Simulation summary

I41md NbAs(001) on Im-3m W(100), fit 2 by r2SCAN+rVV10 → shortest distance across the interface 2.46 Å
CsKPdO2 [C2/m, monoclinic] by LDA → theoretical min. direct gap 1.302 eV
Ca5MgS6 [C2/m] by GW (G0W0@r2SCAN) → theoretical band gap 4.4 eV
NaLiMgSi [F-43m, cubic] by r2SCAN shifted to the HSE06 gap → RI (long-wavelength limit) 3.69, electronic dielectric constant 13.6, optical constant n at 589 nm 5.46, direct absorption onset at α = 1 μm⁻¹ 1.88 eV, theoretical offset of the absorption onset above the band gap 1.47 eV, direct absorption onset at α = 10 μm⁻¹ 2.10 eV
MgTiNb [Cmme] by r²SCAN → unscreened plasma frequency 3.12 eV, Fermi velocity vF (rms) 2.86 ×10⁵ m/s, electrical resistivity times electron MFP 15.7 ×10⁻¹⁶ Ω m², minimum plasma frequency 1.96 eV, maximum plasma frequency 3.60 eV, resistivity–mean free path product along the best axis 12.1 ×10⁻¹⁶ Ω m²
Ba2GaSe(001) surface [Cmcm, orthorhombic], 9.0 Å film by PBEsol → near-Fermi-level density of states (DOS, window half-width ≈ 0.2 eV) 0.552 states/eV per atom
Ta2Fe3Mn [R-3m, rhombohedral] by PBEsol (remark: doubtful) → bulk modulus B 234 GPa
K2NaRhF6 [Fm-3m, cubic] by r²SCAN (remark: has imaginary modes) → electronic dielectric constant 2.24, refractive index n 1.50, Δn 0.000, reflectance R (hν < Eg) 0.039, electronic polarizability αe 10.1 Å³ per formula unit, highest polar LO phonon frequency 597 cm^-1